[r2SCAN+SOC] Rb2Pd(NO2)2Cl2 (Cmce), hole transport: Seebeck coefficient at 900 K and a carrier concentration of 1e+18 cm⁻³ = 771 μV/K, Seebeck coefficient at 900 K and a carrier concentration of 1e+19 cm⁻³ = 572 μV/K, Seebeck coefficient at 900 K and a carrier concentration of 1e+20 cm⁻³ = 373 μV/K, Seebeck coefficient at 900 K and a carrier concentration of 1e+21 cm⁻³ = 162 μV/K
[r2SCAN] PtAsS (Pca21): electronic DOS at the Fermi energy = 0.44 per eV per atom
[r2SCAN+SOC] La3ScO6 (R-3), hole transport (remark: The holes are so heavy that they may hop rather than move in bands, which the calculation assumes): maximum PF/τ at 300 K = 7.6 ×10¹⁰ W/(m K² s), maximum PF/τ at 600 K = 8.5 ×10¹⁰ W/(m K² s), maximum PF/τ at 900 K = 8.5 ×10¹⁰ W/(m K² s)
[r2SCAN] Ba2As2O5 (P21/c), 300 K: frequency at which the normalised accumulated lattice thermal conductivity for 100 nm crystallites reaches 50% = 47 cm^-1, frequency at which the normalised accumulated lattice thermal conductivity for 100 nm crystallites reaches 90% = 194 cm^-1
[r2SCAN] CsZn4(BO3)(PO4)2 (P21/m): 3p-projected electron count per P site in the occupied bands = 1.0, P 3p-band center vs. VBM (occupied states) = -5.10 eV, 2p-projected electron count per O site in the occupied bands = 5.2, O 2p-band center vs. VBM (occupied states) = -2.96 eV
[r2SCAN] La3ScGe2 (Immm): Sc–Ge nearest-neighbor distance = 3.04 Å, La–Ge nearest-neighbor distance = 3.15 Å
[r2SCAN+rVV10] CmH2Cl (P-3m1): in-plane (ab) hole effective mass = 0.36 m_0
[r2SCAN+rVV10] cadmium diiodide (R-3m): area-normalized exfoliation energy = 12.6 meV Å⁻², per-atom exfoliation energy = 66 meV per atom, ionisation energy of the monolayer = 6.64 eV
[r2SCAN] AuAg8 (I4/mmm): mean atomic volume = 17.3 Å³/atom
[r2SCAN] Li6LaAs3 (R-3m), (0001) slab (remark: may be polar): γ_surf = 0.70 J/m²
[vdW-DF2] Co2NiCu2 (R-3m): DOS near EF (about ±0.2 eV) = 0.864 states/eV per atom, spin polarization near the Fermi level = -65.21 %, largest on-site spin moment = 1.623 Bohr magnetons
[r2SCAN+rVV10] NbMn2Te6 (C2/m): DOS near EF (about ±0.2 eV) = 0.555 states/eV per atom, spin polarization near the Fermi level = 3.57 %, largest on-site spin moment = 3.321 Bohr magnetons
[vdW-DF3-opt2] HfTi2 (P6/mmm), with the lattice vectors of HfZr2: frequency of the lowest Γ-point optical mode (negative values denote imaginary frequencies) = 69.41 cm^-1
[r2SCAN] BaAl2Si2 (Cmcm): bulk elastic modulus = 60 GPa
[r2SCAN] WRu3 (Pm-3m): Fermi-level density of states g(EF) in the presence of SOC = 0.86 per eV per atom, spin-orbit-corrected cohesive energy E_coh = 6.48 eV/atom
[r2SCAN+rVV10] Y4ScSe7 (Cm): ωp = 1.96 eV, Fermi-surface rms average of vF = 5.26 ×10⁵ m/s, interconnect figure of merit ρλ = 69.0 ×10⁻¹⁶ Ω m², minimum unscreened plasma frequency = 0.79 eV, largest principal plasma frequency = 2.99 eV, resistivity × MFP along the best axis = 30.4 ×10⁻¹⁶ Ω m²
[r2SCAN] LN-type zinc metatitanate: bulk elastic modulus = 195 GPa
[r2SCAN+U] Sr6Ni2RuO12 (C2/m): magnitude of the Ru quadrupole coupling constant = 53.6 MHz, position of the highest-frequency peak in the ruthenium NQR spectrum = 16.1 MHz
[r2SCAN] MgHgZn2S4 (I-4), (102) surface: γ_surf = 0.49 J/m²
[r2SCAN] ordered Sr0.5Ca0.5AlSiN3 (P1), 600 K: frequency at which the normalised accumulated lattice thermal conductivity for 100 nm crystallites reaches 50% = 105 cm^-1, frequency at which the normalised accumulated lattice thermal conductivity for 100 nm crystallites reaches 90% = 521 cm^-1
[HSE06+SOC] ordered CuBSe1.5S0.5 (C2), CB electrons: Seebeck coefficient at 600 K and a carrier concentration of 1e+18 cm⁻³ = -491 μV/K, Seebeck coefficient at 600 K and a carrier concentration of 1e+19 cm⁻³ = -299 μV/K, Seebeck coefficient at 600 K and a carrier concentration of 1e+20 cm⁻³ = -149 μV/K, Seebeck coefficient at 600 K and a carrier concentration of 1e+21 cm⁻³ = -64 μV/K
[MACE-MPA-0 (machine-learned potential)] ordered MgIn1.5Ga0.5O4 (R-3m), biaxial ε∥ = -2.4%, (11-20) plane: strain energy per atom = 11.04 meV per atom, ⟨σ∥⟩ (tension positive) = -5.952 GPa
[r2SCAN] Li4Y5Tl4 (I4/m): Y 4d projected DOS at the Fermi level (states/eV per Y atom) = 0.57, Tl 6s projected DOS at the Fermi level (states/eV per Tl atom) = 0.013, Tl 6p projected DOS at the Fermi level (states/eV per Tl atom) = 0.27
[r2SCAN+rVV10] K2BaThTe4 (P2/m): energy above the convex hull = 26 meV per atom, cohesive energy per atom = 4.16 eV/atom, ρ = 4.97 g/cm3, SOC-corrected formation energy = -1.601 eV/atom